Al3ScC3 [P63/mmc, No. 194], C(Al), Wyckoff 2c, x = 1/3, y = 2/3, z = 0.25, under growth conditions that most favour this defect / r²SCAN with HSE06 band edges (remark: further charges may be stable) / defect formation energy at mid-gap 3.46 eV
Hf3N4 (hafnium(IV) nitride) [C2/m, No. 12] / r²SCAN with HSE06 band edges / p-type doping limit above the VBM 1.40 eV / n-type Fermi-level limit below the conduction band edge -1.07 eV
W2BaO6 [Pnnm, No. 58] / HSE06 hybrid DFT / E_form -2.36 eV per atom
Cu2HgGeSeTe3 [Cm], -1.2% biaxial strain in the (001) plane / HSE06 hybrid DFT (remark: doubtful) / computed minimum direct energy gap 0.400 eV
BiCdP [I212121, No. 24] / r2SCAN meta-GGA (remark: without LO-TO splitting) / top zone-centre optical mode 318 cm^-1
Tl(H2)(SeH) [P21/c] / r²SCAN+rVV10 / hole DOS effective mass 3.1 m0 / effective density of states at the valence band edge at 300 K 1.3e+20 cm⁻³ / energy separation ΔE to the next valence band 0.30 eV
NiPd2B [Pmma] / r2SCAN meta-GGA / 11 component of the elastic stiffness tensor in Voigt notation 300 GPa / 12 component of the elastic stiffness tensor in Voigt notation 143 GPa / 13 component of the elastic stiffness tensor in Voigt notation 147 GPa / 22 component of the elastic stiffness tensor in Voigt notation 263 GPa / 23 component of the elastic stiffness tensor in Voigt notation 202 GPa / 33 component of the elastic stiffness tensor in Voigt notation 283 GPa
Sn2InBr5 [I4/mcm, No. 140] / r²SCAN+rVV10 / shear modulus G 10.5 GPa / modulus of elasticity in tension 26.6 GPa / lateral contraction ratio ν 0.26 / calculated density 5.12 g/cc / bulk modulus B 18.4 GPa / A^U 0.26
InPd4NiAs [P4/mmm, No. 123] / r2SCAN meta-GGA / E_form -0.40 eV per atom
AgCrOF4 [P-1] / r²SCAN+U / magnetic moment per atom 0.14 μB per atom
Tl2Rb3I5 [C2/m, No. 12], Ba(Rb), Wyckoff position 4i (0.2, 0, 0.8), at the chemical potential limit that most favours the defect / r²SCAN+rVV10 with HSE06 band edges (remark: further charges may be stable) / formation energy in the +1 charge state with the Fermi level at the valence band maximum -1.71 eV / formation energy in the 0 charge state with the Fermi level at the valence band maximum 1.43 eV
CuMgIn4S8 [R3m] / r2SCAN meta-GGA / 11 component of the elastic stiffness tensor in Voigt notation 118 GPa / 12 component of the elastic stiffness tensor in Voigt notation 62.5 GPa / 13 component of the elastic stiffness tensor in Voigt notation 51.7 GPa / 33 component of the elastic stiffness tensor in Voigt notation 109 GPa / 44 component of the elastic stiffness tensor in Voigt notation 21.0 GPa / 14 component of the elastic stiffness tensor in Voigt notation 8.7 GPa